Computed values

r²SCAN+rVV10 gives Cl6In2SnTl2 (C2/m, #12) an energy above hull of 110 meV/atom, a cohesive energy of 3.02 eV/atom, a density of 4.49 g/cm³ and a formation energy with spin-orbit coupling of -1.039 eV/atom.
r2SCAN meta-GGA predicts that Cu3LiO2 (Ibam, #72) has an energy above hull of 13 meV/atom, a cohesive energy of 4.06 eV/atom and a density of 5.81 g/cm³.
r2SCAN meta-GGA gives K3SmSi2O7 (P63/mcm) (remark: 4f levels left out) an energy above hull of 0.0 meV/atom and a density of 3.46 g/cm³.
r²SCAN+rVV10 predicts that Rb6Au2BrCl3 (C2/m) has an energy above hull of 46 meV/atom, a cohesive energy of 3.02 eV/atom, a density of 4.03 g/cm³ and a formation energy with spin-orbit coupling of -1.489 eV/atom.
r²SCAN+U predicts that TiVMoO6 (P42nm) has an energy above hull of 29 meV/atom and a density of 5.02 g/cm³.
r²SCAN+rVV10 predicts that AsOF3 (P1) has an energy above hull of 6 meV/atom, a cohesive energy of 3.71 eV/atom and a density of 3.87 g/cm³.
r²SCAN+rVV10 gives Fr2LiInSb2 (Ibam) an energy above hull of 0.0 meV/atom, a density of 6.02 g/cm³ and a formation energy with spin-orbit coupling of -0.630 eV/atom.
r2SCAN meta-GGA gives AgF3Mg (R-3c, #167) an energy above hull of 0.0 meV/atom, a cohesive energy of 4.22 eV/atom and a density of 5.27 g/cm³.
r²SCAN+rVV10 predicts that lithium zinc iodide (Pnma, #62) has an energy above hull of 0.0 meV/atom, a cohesive energy of 2.60 eV/atom, a density of 4.49 g/cm³ and a formation energy with spin-orbit coupling of -1.053 eV/atom.
r²SCAN+rVV10 gives alpha-lithium amidoborane an energy above hull of 35 meV/atom, a cohesive energy of 3.50 eV/atom and a density of 1.05 g/cm³.
r2SCAN meta-GGA gives BF5Mg (C2/c, #15) an energy above hull of 16 meV/atom, a cohesive energy of 5.15 eV/atom and a density of 2.66 g/cm³.
r2SCAN meta-GGA predicts that PbMgHg2F8 (P2/m) has an energy above hull of 65 meV/atom, a cohesive energy of 3.38 eV/atom, a density of 7.49 g/cm³ and a formation energy with spin-orbit coupling of -2.302 eV/atom.
r²SCAN+rVV10 gives C7H9NO (P2_1/c, #14) an energy above hull of 129 meV/atom, a cohesive energy of 4.80 eV/atom and a density of 1.27 g/cm³.
r²SCAN+U+rVV10 gives Cl5CsK2Mn (I4/mcm, #140) an energy above hull of 26 meV/atom and a density of 2.82 g/cm³.
r2SCAN meta-GGA gives FMo2O7Tm (P2/c, #13) (remark: 4f levels left out) an energy above hull of 0.0 meV/atom and a density of 5.28 g/cm³.
r2SCAN meta-GGA predicts that CsF5RbZn (Pmmm, #47) has an energy above hull of 0.0 meV/atom, a cohesive energy of 3.46 eV/atom and a density of 3.98 g/cm³.
r²SCAN+U gives Fe2O14P4Ra (P-1, #2) an energy above hull of 0.0 meV/atom, a density of 3.92 g/cm³ and a formation energy with spin-orbit coupling of -2.491 eV/atom.
r2SCAN meta-GGA predicts that LiNaS (Pnma, #62) has an energy above hull of 0.0 meV/atom, a cohesive energy of 3.27 eV/atom and a density of 2.02 g/cm³.
r²SCAN+rVV10 gives xenon difluoride (I4/mmm, #139) an energy above hull of 0.0 meV/atom, a cohesive energy of 1.29 eV/atom, a density of 4.65 g/cm³ and a formation energy with spin-orbit coupling of -0.719 eV/atom. When it is measured, the density is 4.32 g/cm³ (tetragonal, calculated from crystal structure) and the formation enthalpy is -164 kJ/mol, or -0.5666 eV/atom (solid, 298 K).
r²SCAN+U gives LuNpO3 (Pnma, #62) an energy above hull of 13 meV/atom and a density of 10.68 g/cm³.
r²SCAN+rVV10 gives C6H4Cl3CsN2O3 (P2_1/m, #11) an energy above hull of 229 meV/atom, a cohesive energy of 4.73 eV/atom and a density of 2.47 g/cm³.
r²SCAN+rVV10 predicts that As2Cl9Rb3 (P-3m1, #164) has an energy above hull of 0.0 meV/atom, a cohesive energy of 3.01 eV/atom and a density of 3.11 g/cm³.
r2SCAN meta-GGA gives EuO7Rb3Si2 (P6_3/mmc, #194) an energy above hull of 0.0 meV/atom, a cohesive energy of 5.35 eV/atom and a density of 4.42 g/cm³.
r²SCAN+rVV10 gives I4RbY (C2/c, #15) an energy above hull of 61 meV/atom, a cohesive energy of 3.44 eV/atom, a density of 3.42 g/cm³ and a formation energy with spin-orbit coupling of -1.591 eV/atom.
r2SCAN meta-GGA predicts that cryolite-type sodium hexafluorogallate has an energy above hull of 0.0 meV/atom, a cohesive energy of 4.16 eV/atom and a density of 3.48 g/cm³.
r2SCAN meta-GGA predicts that Al2Fr2O7Sb2 (P-3m1, #164) has an energy above hull of 0.0 meV/atom, a density of 5.34 g/cm³ and a formation energy with spin-orbit coupling of -2.285 eV/atom.
r2SCAN meta-GGA gives InYb2 (Pnma, #62) (remark: One compound that might be among its lowest competing phases, Yb28In11 (structure by analogy, space group Imm2, with 39 atoms in its primitive cell), went uncalculated, so the energy above the hull may be too low) an energy above hull of 0.0 meV/atom.
r²SCAN+U predicts that CrLaO6W (P-31c, #163) has an energy above hull of 23 meV/atom and a density of 6.55 g/cm³.
r²SCAN+rVV10 predicts that CaHgUBr6 (P-31c) has an energy above hull of 95 meV/atom, a cohesive energy of 3.55 eV/atom, a density of 4.32 g/cm³ and a formation energy with spin-orbit coupling of -1.539 eV/atom.
r2SCAN meta-GGA gives CuGaSiSe4 (I-4) an energy above hull of 8 meV/atom, a cohesive energy of 3.62 eV/atom and a density of 4.86 g/cm³. When CuGaSiSe4 (tetragonal) is measured, the density is 4.71 g/cm³ (calculated from X-ray cell).
r2SCAN meta-GGA gives AgO6TeV (P-31c, #163) an energy above hull of 36 meV/atom, a cohesive energy of 4.39 eV/atom, a density of 5.61 g/cm³ and a formation energy with spin-orbit coupling of -1.400 eV/atom.
r2SCAN meta-GGA predicts that YNbIr2Sb2 (Pmn21) has an energy above hull of 0.0 meV/atom, a cohesive energy of 5.88 eV/atom, a density of 10.42 g/cm³ and a formation energy with spin-orbit coupling of -0.879 eV/atom.